Calculated properties

r2SCAN+rVV10 predicts that Cs₂Ce₂ScS₆ in #12 has a μ_0M of 0.034 T and a spin polarization of the density of states at the Fermi level of 100 %.